## Ag-Au compound Ag5Au (#189)
r²SCAN results
average imaginary part of the interband relative permittivity (800–2500 nm): 12

## hafnium copper boride (Hf2CuB2) (#65)
r²SCAN results
average imaginary part of the interband relative permittivity (800–2500 nm): 21

## YNi5P3 (Cmcm)
r²SCAN results
average imaginary part of the interband relative permittivity (800–2500 nm): 34

## gadolinium cobalt carbide (GdCoC2) (#38)
r²SCAN results
average imaginary part of the interband relative permittivity (800–2500 nm): 16

## Rh2SiSb (#26)
r²SCAN results
average imaginary part of the interband relative permittivity (800–2500 nm): 11

## calcium cobalt iridium boride (Ca2Co3Ir2B4) (#69)
r²SCAN results
average imaginary part of the interband relative permittivity (800–2500 nm): 29

## Y-Rh-Ir compound Y3Rh2Ir (#164)
r²SCAN results
average imaginary part of the interband relative permittivity (800–2500 nm): 42

## RhCoY2B2N2 (#115)
r²SCAN results
average imaginary part of the interband relative permittivity (800–2500 nm): 25

## Y-Zr-Pt compound Y3ZrPt12 (#123)
r²SCAN results
average imaginary part of the interband relative permittivity (800–2500 nm): 16

## Pt9AuGa2 (P4/mmm)
r²SCAN results
average imaginary part of the interband relative permittivity (800–2500 nm): 46

## barium gold germanide (Ba2Au5Ge) (#44)
r²SCAN results
average imaginary part of the interband relative permittivity (800–2500 nm): 31

## Zr5Ge2Bi2 (#64)
r²SCAN results
average imaginary part of the interband relative permittivity (800–2500 nm): 36

## titanium gallium antimonide (Ti5GaSb3) (#193)
r²SCAN results
average imaginary part of the interband relative permittivity (800–2500 nm): 43

## nickel rhodium arsenide (NiRh3As2) (#72)
r²SCAN results
average imaginary part of the interband relative permittivity (800–2500 nm): 25

## ordered Hf2BiSb0.5As0.5 (#164)
r²SCAN results
average imaginary part of the interband relative permittivity (800–2500 nm): 34

## ordered TiPdAuIn0.5Al0.5 (#115)
r²SCAN results
average imaginary part of the interband relative permittivity (800–2500 nm): 31

## ordered Hf0.5Zr0.5Ni2In (#187)
r²SCAN results
average imaginary part of the interband relative permittivity (800–2500 nm): 26

## SrLa5Se6 (C2/m)
r2SCAN+rVV10 results
average imaginary part of the interband relative permittivity (800–2500 nm): 4.9

## yttrium chromium aluminum carbide (Y2CrAlC) (#123)
r²SCAN results
average imaginary part of the interband relative permittivity (800–2500 nm): 22

## lanthanum rhodium copper antimonide (La2Rh4CuSb3) (#115)
r²SCAN results
average imaginary part of the interband relative permittivity (800–2500 nm): 33

## ε-SnCu3 (#63)
r²SCAN results
average imaginary part of the interband relative permittivity (800–2500 nm): 20

## Nb-Ru-Cu compound NbRu2Cu (#123)
r²SCAN results
average imaginary part of the interband relative permittivity (800–2500 nm): 43

## calcium copper zinc silicide (Ca2CuZn4Si3) (#115)
r²SCAN results
average imaginary part of the interband relative permittivity (800–2500 nm): 18

## La-In-Sn compound La2In3Sn3 (#47)
r²SCAN results
average imaginary part of the interband relative permittivity (800–2500 nm): 47

## V-Fe-Ni compound VFeNi2 (#123)
r²SCAN results
average imaginary part of the interband relative permittivity (800–2500 nm): 41

## calcium yttrium hafnium arsenide (CaY2HfAs4) (#10)
r²SCAN results
average imaginary part of the interband relative permittivity (800–2500 nm): 7.6

## lanthanum magnesium antimonide (LaMg8Sb6) (#148)
r2SCAN+rVV10 results
average imaginary part of the interband relative permittivity (800–2500 nm): 2.9

## gold tin iridium selenide (AuSnIrSe3) (#63)
r²SCAN results
average imaginary part of the interband relative permittivity (800–2500 nm): 12

## tantalum aluminum boride (Ta4AlB10) (#191)
r²SCAN results
average imaginary part of the interband relative permittivity (800–2500 nm): 49

## Pd-Ga-Sn compound Pd12GaSn3 (#123)
r²SCAN results
average imaginary part of the interband relative permittivity (800–2500 nm): 38

## ordered Hf2Sn0.5Si0.5C (#187)
r²SCAN results
average imaginary part of the interband relative permittivity (800–2500 nm): 26

## Mg-Ta-Rh-Ir compound MgTaRhIr (#119)
r²SCAN results
average imaginary part of the interband relative permittivity (800–2500 nm): 22